Calculated properties

SrCa5Te6 in C2/m, no. 12 | DFT (PBEsol) | shear sound speed (polycrystalline) 2.324 km/s | elastic-constant Debye temperature TD 241.8 K